When α-SnWO4(010)/hexagonal Al5C3N(0001) is calculated with r2SCAN+rVV10, the work of separation W_sep is 0.277 J/m2, the shortest interatomic distance across the interface is 2.97 Å and the potential step due to the interface dipole is 0.0720 eV.

We ran r2SCAN+rVV10 on Pnma NdBO3(011) on P42/mnm TiO2(101), fit 2 and found that its work of separation W_sep is 1.26 J/m2, its shortest interatomic distance across the interface is 1.86 Å and its potential step due to the interface dipole is -2.54 eV.

We ran r2SCAN+rVV10 on P-3m1 La2O3(0001) on Fm-3m PbSe(111) and found that its work of separation W_sep is 0.254 J/m2, its shortest interatomic distance across the interface is 2.81 Å and its potential step due to the interface dipole is -0.252 eV.

When cubic MgAg(100)/orthorhombic Ca2SiO4(100) is calculated with r2SCAN+rVV10 (remark: this method failed a lab check: work of separation), the work of separation W_sep is 0.871 J/m2.

When Cm AlGa3N4(010) [wurtzite (11-20)] on C2221 Y3TaO7(010) is calculated with r2SCAN+rVV10, the work of separation W_sep is 1.41 J/m2, the shortest interatomic distance across the interface is 1.74 Å and the potential step due to the interface dipole is -0.03 eV.

We ran r2SCAN+rVV10 on cubic CdSe(110)/cubic InAs(110) and found that its work of separation W_sep is 1.14 J/m2, its shortest interatomic distance across the interface is 2.60 Å and its potential step due to the interface dipole is 0.227 eV.

When orthorhombic TiSi(210)/hexagonal AlN(10-10) is calculated with r2SCAN+rVV10 (remark: this method failed a lab check: work of separation), the work of separation W_sep is 2.08 J/m2.

We ran r2SCAN+rVV10 on Fm-3m NaBr(100) on Immm RbO(001), fit 2 and found that its work of separation W_sep is 0.0930 J/m2, its shortest interatomic distance across the interface is 3.68 Å and its potential step due to the interface dipole is 0.0531 eV.

We ran r2SCAN+rVV10 on R-3 La4Ti3O12(0001) on Pnma SnSe(100) and found that its work of separation W_sep is 0.684 J/m2, its shortest interatomic distance across the interface is 2.14 Å and its potential step due to the interface dipole is -1.11 eV.

We ran r2SCAN+rVV10 on cubic ZrMo2(100)/sulvanite-type Cu3VSe4(100) (remark: this method failed a lab check: work of separation) and found that its work of separation W_sep is 2.56 J/m2.

When cubic GaAs(110)/orthorhombic Sr2Ta2O7(010), lattice match 2 is calculated with r2SCAN+rVV10, the work of separation W_sep is 0.293 J/m2, the shortest interatomic distance across the interface is 3.13 Å and the potential step due to the interface dipole is -0.272 eV.

When orthorhombic IrSi(011)/fcc Cu(111) is calculated with r2SCAN+rVV10, the work of separation W_sep is 3.18 J/m2, the shortest interatomic distance across the interface is 2.22 Å and the work function of IrSi minus that of Cu is -0.0643 eV.

We ran r2SCAN+rVV10 on Immm V3B4(112) on Cmc21 Ag2GeS3(100) (remark: this method failed a lab check: work of separation) and found that its work of separation W_sep is 1.42 J/m2.

When NiAl(110) on Ti2N(110) (anti-rutile structure) is calculated with r2SCAN+rVV10, the work of separation W_sep is 2.90 J/m2, the work of adhesion (lesser of the work of separation and twice the metal surface energy) is 2.90 J/m2 and the interfacial separation is 1.76 Å.

When orthorhombic BiVO4(010)/cubic PrN(100) is calculated with r2SCAN+rVV10, the work of separation W_sep is 0.997 J/m2, the shortest interatomic distance across the interface is 2.55 Å and the potential step due to the interface dipole is 1.42 eV.

When cubic TiRu(110)/chalcopyrite CuInTe2(110) is calculated with r2SCAN+rVV10 (remark: this method failed a lab check: work of separation), the work of separation W_sep is 2.10 J/m2.